Calculated properties

crystal, space group, method, remark, magnetic moment [μB/formula unit]
BaSrCdMoO6, R-3, r2SCAN+rVV10, -, 0.00
MnBi₂Te₄, R-3m, vdW-DF3-opt2, in its own antiferromagnetic order, 0.00
Sr2CoSi2O7, P-421m, r2SCAN meta-GGA, -, 0.00
CoCs₃O₄, Pnma, r2SCAN+U, -, 4.0
Nb6InTe, Pm-3, r2SCAN meta-GGA, -, 0.00
AuNi₂Fe, R-3m, r2SCAN meta-GGA, another spin order may be lower, 4.59
NaBaVO4, P-1, r2SCAN+U, -, 0.00
NaRbSO₄, Cm, r2SCAN+rVV10, -, 0.00
WTa₂Ti, Fm-3m, r2SCAN meta-GGA, the magnetic order is undecided, 0.00
Sr₃SO₄F₄, Pmma, HSE06 hybrid DFT, -, 0.00
NbTaHf₂₂O₂₄N₁₆, Pm, r2SCANh, -, 0.00
Mn₅As₃, Imm2, r2SCAN meta-GGA, the magnetic order is undecided, 4.44
Sc₃Bi₂SbO₁₂, P2/c, r2SCAN+rVV10, -, 0.00
Ni₄Co₃YO₁₂, Im-3, PBE+U, another spin order may be lower, 2.0
VTa₂Cs₂O₈, P4bm, r2SCAN+U, -, 0.00
Bi₂U, P4/nmm, EV93, not the ground state, 2.21